Task: estimate the r2SCAN result for MnNi3CuZn [C2].
Answer: volume of the unit cell (12 atoms) 138.7 Å³ and volume per atom 11.56 Å³

Q: What does r2SCAN give for hexagonal La$_3$Co$_2$In$_3$ [P-62m, No. 189]?
A: The volume of the unit cell (8 atoms) is 206.4 Å³.